At the r2SCAN level, CuSr₃O₂F₄ [P4/mmm] shows a density of 4.87 g/cm³, an energy above competing phases of 19 meV/atom and a cohesive energy of 5.15 eV/atom.

At the r2SCAN+rVV10 level, Pd₂BaAs₂ [C2/m] shows a density of 7.90 g/cm³, an energy above competing phases of 25 meV/atom, a cohesive energy of 4.29 eV/atom and a states at Fermi level of 0.45 per eV per atom.

At the r2SCAN+rVV10 level, SnIn₄ [P-3m1] shows a density of 7.38 g/cm³, a cohesive energy of 2.77 eV/atom and a states at Fermi level of 0.42 per eV per atom.

In experiments on CaB2H8 (phase not stated), the density is 1.069 g/cm³. At the r2SCAN level, CaB₂H₈ [P-42m] shows a density of 1.11 g/cm³ and an energy above competing phases of 34 meV/atom.

At the r2SCAN+U level, OsCrBa₂O₆ [P-3m1] shows a density of 7.07 g/cm³.

According to r2SCAN+U, HfCoBi₂O₆ [P2₁/c] has a density of 9.60 g/cm³ and an energy above competing phases of 57 meV/atom.

At the r2SCAN+rVV10 level, CaAgSn2Te4 [P4/mmm] shows a density of 6.24 g/cm³, an energy above competing phases of 63 meV/atom, a cohesive energy of 3.38 eV/atom and a states at Fermi level of 0.38 per eV per atom.

At the r2SCAN+rVV10 level, PdK₂Br₂Cl₂ [C2] shows a density of 3.31 g/cm³, an energy above competing phases of 38 meV/atom and a cohesive energy of 3.15 eV/atom.

At the r2SCAN+rVV10 level, BaGeBr₄ [P2₁] shows a density of 4.56 g/cm³, an energy above competing phases of 17 meV/atom and a cohesive energy of 3.58 eV/atom.

According to r2SCAN, MoLaN₂H [P4/mmm] has a density of 7.31 g/cm³, a cohesive energy of 5.28 eV/atom and a states at Fermi level of 0.25 per eV per atom.

When AlBiO3 (perovskite, R3c) is measured, the density is 8.201 g/cm³ (from unit-cell volume). According to PBEsol, AlBiO₃ [P4mm] has a density of 8.06 g/cm³.

According to r2SCAN+rVV10, LaHBr₂ [P6₃/mmc] has a density of 4.91 g/cm³, an energy above competing phases of -43 meV/atom and a cohesive energy of 4.22 eV/atom.